Simulation summary

Calculations on Mn3B7O13F [R3c, No. 161] with r2SCAN+U yield a shear modulus of 83.9 GPa, a Young modulus of 210 GPa, a negative ratio of transverse to axial strain of 0.25, a mass per unit volume of 3.38 g/cm3, a bulk modulus (K) of 137 GPa and a universal anisotropy index A^U of 0.16.